Simulation summary

With HSE06 + SOC, we obtain for InAs0.125P0.75Sb0.125/Hg0.1875Zn0.6875Mg0.125Se on InP(110) (remark: this method failed a lab check: barrier for electrons) a CBO (Hg₀.₁₈₇₅Zn₀.₆₈₇₅Mg₀.₁₂₅Se relative to InAs₀.₁₂₅P₀.₇₅Sb₀.₁₂₅) of -0.058 eV.
Calculations on Al0.3125Ga0.6875As/GaAs0.9375Sb0.0625 on GaAs(001) with HSE06 + SOC yield a CBO (GaAs₀.₉₃₇₅Sb₀.₀₆₂₅ relative to Al₀.₃₁₂₅Ga₀.₆₈₇₅As) of -0.293 eV, a VBO (Al₀.₃₁₂₅Ga₀.₆₈₇₅As relative to GaAs₀.₉₃₇₅Sb₀.₀₆₂₅) of -0.292 eV, a computed bandgap of Al₀.₃₁₂₅Ga₀.₆₈₇₅As of 1.718 eV and a computed bandgap of GaAs₀.₉₃₇₅Sb₀.₀₆₂₅ of 1.133 eV.
Calculations on an InAs₁₋ₓPₓ (x = 0.875)/InₓGa₁₋ₓAs (x = 0.5) heterostructure, pseudomorphic on InAs₀.₁₂₅P₀.₈₇₅(001) with HSE06 + SOC yield a CBO (In₀.₅Ga₀.₅As relative to InAs₀.₁₂₅P₀.₈₇₅) of -0.239 eV, a VBO (InAs₀.₁₂₅P₀.₈₇₅ relative to In₀.₅Ga₀.₅As) of -0.383 eV, a computed bandgap of InAs₀.₁₂₅P₀.₈₇₅ of 1.227 eV and a computed bandgap of In₀.₅Ga₀.₅As of 0.604 eV.
Calculations on an InₓGa₁₋ₓAs (x = 0.5625)/In₀.₇₅Al₀.₂₅As₀.₀₆₂₅P₀.₉₃₇₅ heterostructure, pseudomorphic on InP(001) with HSE06 + SOC yield a CBO (In₀.₇₅Al₀.₂₅As₀.₀₆₂₅P₀.₉₃₇₅ relative to In₀.₅₆₂₅Ga₀.₄₃₇₅As) of 0.629 eV, a VBO (In₀.₅₆₂₅Ga₀.₄₃₇₅As relative to In₀.₇₅Al₀.₂₅As₀.₀₆₂₅P₀.₉₃₇₅) of 0.482 eV, a computed bandgap of In₀.₅₆₂₅Ga₀.₄₃₇₅As of 0.601 eV and a computed bandgap of In₀.₇₅Al₀.₂₅As₀.₀₆₂₅P₀.₉₃₇₅ of 1.71 eV.
With HSE06 + SOC, we obtain for a Si₁₋ₓSnₓ (x = 0.09375)/Ge heterostructure, pseudomorphic on Ge(001) a CBO (Ge relative to Si₀.₉₀₆₂₅Sn₀.₀₉₃₇₅) of 0.581 eV and a computed bandgap of Ge of 0.716 eV.
Calculations on a MgTe/MgS₁₋ₓTeₓ (x = 0.6875) heterostructure, pseudomorphic on Zn₀.₅Cd₀.₅Te(001) with HSE06 + SOC yield a CBO (MgS₀.₃₁₂₅Te₀.₆₈₇₅ relative to MgTe) of -0.406 eV, a VBO (MgTe relative to MgS₀.₃₁₂₅Te₀.₆₈₇₅) of 0.0906 eV, a computed bandgap of MgTe of 3.02 eV and a computed bandgap of MgS₀.₃₁₂₅Te₀.₆₈₇₅ of 2.71 eV.
With HSE06 + SOC, we obtain for a GaSb/AlₓGa₁₋ₓSb (x = 0.0625) heterostructure, pseudomorphic on GaSb(110) a CBO (Al₀.₀₆₂₅Ga₀.₉₃₇₅Sb relative to GaSb) of 0.0207 eV, a VBO (GaSb relative to Al₀.₀₆₂₅Ga₀.₉₃₇₅Sb) of 0.0265 eV, a computed bandgap of GaSb of 0.593 eV and a computed bandgap of Al₀.₀₆₂₅Ga₀.₉₃₇₅Sb of 0.640 eV.
With HSE06 + SOC, we obtain for a Si₀.₆₅₆₂₅Ge₀.₂₈₁₂₅Sn₀.₀₆₂₅/Si₁₋ₓGeₓ (x = 0.15625) heterostructure, pseudomorphic on Si₀.₅Ge₀.₅(001) a CBO (Si₀.₈₄₃₇₅Ge₀.₁₅₆₂₅ relative to Si₀.₆₅₆₂₅Ge₀.₂₈₁₂₅Sn₀.₀₆₂₅) of -0.253 eV, a VBO (Si₀.₆₅₆₂₅Ge₀.₂₈₁₂₅Sn₀.₀₆₂₅ relative to Si₀.₈₄₃₇₅Ge₀.₁₅₆₂₅) of 0.176 eV, a computed bandgap of Si₀.₆₅₆₂₅Ge₀.₂₈₁₂₅Sn₀.₀₆₂₅ of 0.926 eV and a computed bandgap of Si₀.₈₄₃₇₅Ge₀.₁₅₆₂₅ of 0.849 eV.
With HSE06 + SOC, we obtain for an AlP₁₋ₓSbₓ (x = 0.9375)/InP₁₋ₓSbₓ (x = 0.5625) heterostructure, pseudomorphic on GaSb(001) a CBO (InP₀.₄₃₇₅Sb₀.₅₆₂₅ relative to AlP₀.₀₆₂₅Sb₀.₉₃₇₅) of -0.873 eV, a VBO (AlP₀.₀₆₂₅Sb₀.₉₃₇₅ relative to InP₀.₄₃₇₅Sb₀.₅₆₂₅) of -0.242 eV, a computed bandgap of AlP₀.₀₆₂₅Sb₀.₉₃₇₅ of 1.491 eV and a computed bandgap of InP₀.₄₃₇₅Sb₀.₅₆₂₅ of 0.376 eV.
With HSE06 + SOC, we obtain for an InₓAl₁₋ₓAs (x = 0.4375)/GaAs₁₋ₓSbₓ (x = 0.75) heterostructure, pseudomorphic on In₀.₄₃₇₅Al₀.₅₆₂₅As(001) a CBO (GaAs₀.₂₅Sb₀.₇₅ relative to In₀.₄₃₇₅Al₀.₅₆₂₅As) of 0.076 eV, a VBO (In₀.₄₃₇₅Al₀.₅₆₂₅As relative to GaAs₀.₂₅Sb₀.₇₅) of -1.009 eV, a computed bandgap of In₀.₄₃₇₅Al₀.₅₆₂₅As of 1.589 eV and a computed bandgap of GaAs₀.₂₅Sb₀.₇₅ of 0.656 eV.
With HSE06 + SOC, we obtain for a Ge/ZnSe heterostructure, pseudomorphic on Si₀.₀₆₂₅Ge₀.₉₃₇₅(110) (remark: this method failed a lab check: barrier for electrons) a CBO (ZnSe relative to Ge) of 0.070 eV. Experiment gives the interface of Ge with ZnSe a conduction band offset of 0.51 eV (ZnSe's edge is the higher, average of several measurements, amorphous and crystalline Ge, photoemission).
With HSE06 + SOC, we obtain for Zn0.5Cd0.5Se/Cd0.3125Mg0.6875S0.0625Se0.9375 on InP(001) a CBO (Cd₀.₃₁₂₅Mg₀.₆₈₇₅S₀.₀₆₂₅Se₀.₉₃₇₅ relative to Zn₀.₅Cd₀.₅Se) of 0.472 eV, a VBO (Zn₀.₅Cd₀.₅Se relative to Cd₀.₃₁₂₅Mg₀.₆₈₇₅S₀.₀₆₂₅Se₀.₉₃₇₅) of 0.493 eV, a computed bandgap of Zn₀.₅Cd₀.₅Se of 1.75 eV and a computed bandgap of Cd₀.₃₁₂₅Mg₀.₆₈₇₅S₀.₀₆₂₅Se₀.₉₃₇₅ of 2.72 eV.